r2SCAN predicts that the Li-Au-Bi compound Li2AuBi (F-43m) has a calculated fundamental gap including spin–orbit effects of 0.00 eV.
r2SCAN predicts that Sr2Mn2OSe2F2 (I4/mmm) (no spin) has a volume of 16 Å3/atom.
r2SCAN gives the niobium aluminum carbide Nb3AlC2 (P63/mmc) an unscreened Drude plasma frequency ħω_p of 2.45 eV, a lowest principal unscreened plasma frequency of 1.94 eV, a lowest-energy plasmon of 21.89 eV, a fraction of incident sunlight absorbed by an opaque specimen of 44 %, a luminous transmittance of a 10 nm thick film of 17 % and a hyperbolic bandwidth of 0.00 eV.
OFR2 predicts that Hf5SSe9 (Cm) (remark: doubtful) has a CBM effective mass of 0.51 m₀.
r2SCAN+SOC gives the indium tin fluoride InSnF5 (Immm) (+0.75% biaxial strain in the (001) plane) a volume of 21 Å3/atom.
r2SCAN gives YPuO5 (C2/c) a volume of 15 Å3/atom.
r2SCAN predicts that Ag5In (Amm2) has a L* of 93, an a* value of 0.00, a CIE 1976 b* coordinate of 3 and a chroma in the CIE L*a*b* colour space of 3.
r2SCAN+U gives NiFe2(PO4)3 (R-3c) (at 300 K) a median mean free path of heat-carrying phonons of 22 nm, a median velocity of the phonons responsible for heat conduction of 3.5 km s⁻¹ and a median phonon lifetime (heat-carrying modes) of 4.7 ps.
r2SCAN+rVV10 predicts that Fm-3m TiN(100) on F-43m ZnS(110) has a d_min (film–substrate) of 2.64 Å and a dipole potential step across the interface of -1.19 eV.
r2SCAN+rVV10 gives C22H42Cl4N4Pd (C2/m) a ΔHf of -0.2 eV per atom.
r2SCAN+rVV10 gives 29Al2O3–27.1TiO2–27.1ZrO2–16.8HfO2 glass (mol%) (remark: a learned potential made the glass) a density (d) of 4.915 g/cm^3, an E of 149.504 GPa, a mean number of nearest neighbours around a cation of 5.523, an average bond distance of 1.968 Å and an energy of formation of -3.413 eV per atom.
PBEsol predicts that a (100)-cut slab of Pt-Ag compound Pt2Ag5 (about 9 Å thick ({310} on the underlying cubic axes)) has a workfunction of 5.1 eV.
HSE06 predicts that YCuMgSe3 (P21/m) has a calculated energy band gap of 1.6 eV.
HSE06+D3(BJ) gives NbTiSSe3 (P3m1) a lowest optical phonon frequency at Γ (imaginary shown as negative) of 31.13 1/cm.
r2SCAN gives Cu2HfTe2Se (C2/m) (at 300 K) a median mean free path of heat-carrying phonons of 63 nm, a median velocity of the phonons responsible for heat conduction of 1.7 km s⁻¹ and a median phonon lifetime (heat-carrying modes) of 33 ps.
r2SCAN+SOC gives BaSiTe3 (P-1) a SOC-corrected r2SCAN band gap of 1.10 eV.
r2SCAN+D3(BJ)-ATM gives Y2CF2 (P-3m1) a lowest optical phonon frequency at Γ (imaginary shown as negative) of 140.7 1/cm, an average ε∞ of 6.121 and a static refractive index n(0) averaged over directions of 2.474.
r2SCAN predicts that BaAlGeH (P3m1) has an elastic modulus c11 of 127 GPa, an elastic modulus c12 of 27.5 GPa, an elastic modulus c13 of 23.2 GPa, an elastic modulus c33 of 72.8 GPa, an elastic modulus c44 of 41.9 GPa and an elastic modulus c14 of -16.3 GPa.
r2SCAN gives the tantalum molybdenum selenide Ta4MoSe10 (R3m) (remark: doubtful: it includes the strain energy of another functional's geometry) a ΔHf of -0.9 eV per atom.
r2SCAN gives the neutral magnesium vacancy in Sr-Mg-Zn compound Sr2Mg12Zn7 (P-6) (site 3j at 0.39 0.21 0, Mg-rich) (remark: ends as Zn on Mg's site beside a vacancy of Zn) a defect formation energy (no ionic relaxation) of 1.15 eV.
SevenNet-0 (machine-learned potential) gives the Ru-Fe-Rh-Ga compound RuFeRhGa (F-43m) a lowest optical phonon frequency at Γ (imaginary shown as negative) of 89.86 1/cm.
r2SCAN gives La4NS3 (Cmmm) a density of states at the Fermi energy of 0.43 per eV per atom.
PBEsol+U gives NaEu(C2O4)(SO3)·3H2O (P-1) (remark: without LO-TO splitting) a top zone-centre optical mode of 3534 1/cm.
r2SCAN gives ordered Mg0.5Zn0.5Pt (P4/mmm) a Pt 5d PDOS at EF (states/eV/Pt atom) of 0.16 and a Zn 3d PDOS at EF (states/eV/Zn atom) of 0.009.
r2SCAN with HSE06 band edges gives a nitrogen dopant on an oxygen site in calcium titanium oxide Ca2TiO4 (Pnma) (site 4c at 0.05 0.25 0.72) (remark: further charges may be stable) a ZPL (e⁻ capture at q = 0) of 3.21 eV, a structural relaxation energy after a defect of charge 0 captures an electron of 0.99 eV, an average phonon energy for electron capture in charge state 0 of 68 meV, a S (Huang–Rhys, lower bound) for e⁻ capture at q = 0 of 14.7, a classical barrier for nonradiative electron capture in the 0 charge state of 1.24 eV and a vertical emission energy for radiative electron capture by the 0 state of 2.22 eV.
PBE0 gives a defect pair of a titanium dopant on an aluminum site and an yttrium dopant on an aluminum site in sapphire (Al2O3) an association energy (Ti_Al[1+] + Y_Al[1+] -> (Ti_Al–Y_Al)[2+], positive means attraction) of -0.10 eV, an association energy (Ti_Al[1+] + Y_Al[0] -> (Ti_Al–Y_Al)[1+], positive means attraction) of 0.19 eV, an association energy (Ti_Al[0] + Y_Al[0] -> (Ti_Al–Y_Al)[0], positive means attraction) of 0.08 eV and an association energy (Ti_Al[1−] + Y_Al[0] -> (Ti_Al–Y_Al)[1−], positive means attraction) of 0.29 eV.
r2SCAN with HSE06 band edges predicts that a calcium-on-tantalum antisite in calcium tantalum oxide Ca4Ta2O9 (P21/c) (site 4e at 0.33 0.51 0.16) has a (3+/2+) charge transition level above the VBM of 1.34 eV, a (3+/2+) charge transition level below the CBM of 4.23 eV, a (1−/3−) charge transition level above the VBM of 2.26 eV and a (1−/3−) charge transition level below the CBM of 3.32 eV.
r2SCAN with HSE06 band edges predicts that an Au3Ru/amorphous HfO2 stack (remark: a learned potential made the glass; doubtful) has a p-type SBH of 3.08 eV.
r2SCAN gives A15 Nb3Sb a shear modulus G of 87 GPa and an E of 225 GPa.
MACE-MPA-0 (machine-learned potential) gives a cobalt dopant on an iron site in iron aluminum germanide FeAlGe (P42/mmc) (1 in 8) a substitution energy of -0.4 eV.
r2SCAN+D3(BJ) predicts that Ba2InO3Br (P4/nmm) (-2% biaxial strain in the (001) plane) has a lowest optical phonon frequency at Γ (imaginary shown as negative) of 39.54 1/cm, an average ε∞ of 3.977, a static refractive index n(0) averaged over directions of 1.994 and an optical birefringence (extraordinary minus ordinary) of -0.003.
r2SCAN predicts that the bismuth rhodium titanium oxide BiRhTiO6 (P312) (remark: may be too low, without LO-TO splitting) has an upper limit of the phonon spectrum of 661 1/cm.